Calculated properties

C15 LaIr2, with the lattice vectors of NdIr2 / HSE06 / lowest optical phonon at the zone centre (negative if imaginary) 59.24 cm⁻¹